Calculated properties

According to optB86b-vdW, Ti2NbAu (space group Fm-3m) has a volume of the conventional unit cell of 263.3 Å³ and a number of atoms in the cell of 16.